According to r2SCAN meta-GGA, B4 Be1 Cr3 Si1 (Imm2) has a largest local moment of 1.62 μB, a magnetization of 0.00 T, a Fermi-level spin polarization magnitude of 0.00 % and a ferromagnetic stabilization energy relative to the lowest competing magnetic order of -52 meV per magnetic atom. According to r2SCAN meta-GGA, Na3B5O9·H2O (Pca21) has a hole effective mass along a of 1.5 m_e, a hole effective mass along the b axis of 3.5 m_e and a hole effective mass along the c axis of 48 m_e. At the r2SCAN meta-GGA level, B4 Fe1 Ir2 Rh2 Y2 (Fmmm) shows a Vzz at the Y nucleus of 8.45 ×10²¹ V/m², an electric field gradient asymmetry η at the yttrium nucleus of 0.96, a Vzz at the Fe nucleus of -3.95 ×10²¹ V/m² and a Vzz at the Rh nucleus of -4.95 ×10²¹ V/m². According to r2SCAN meta-GGA, Yb2Au3Sn2 (R-3m) has a (ρλ)_max (worst transport axis) of 47.1 ×10⁻¹⁶ Ω m². According to r2SCAN meta-GGA, Ti incorporated on the Sc sublattice in Ir1 Mg1 Sc1 Zr1 (F-43m) (12.5% Ti) has an a-axis length of 6.681 Å, an average of the 8 shortest interatomic distances from the doping site of 2.816 Å and a ΔV/V (per-atom volumes) of -0.814 %. According to r2SCAN meta-GGA, C1 Cr2 V1 (Cmcm) has an average on-site IFC (V) of 176 N/m, an average on-site IFC (Cr) of 276 N/m and an average on-site IFC (C) of 204 N/m. According to r2SCAN with HSE06 band edges, F incorporated on the O sublattice in Ba3 O7 Ti2 (Fmm2) (site 8c at 0 0.19 0.51, in the growth that favours it most) (remark: further charges may be stable) has a defect formation energy ΔHD,q (q = +1, EF = EV) of -3.54 eV. According to SevenNet-0 (machine-learned potential), Ag2 Cl6 Ge1 Sn1 (R3) has a lowest Γ-point phonon frequency excluding acoustic modes (imaginary reported as negative) of 17.01 cm^-1.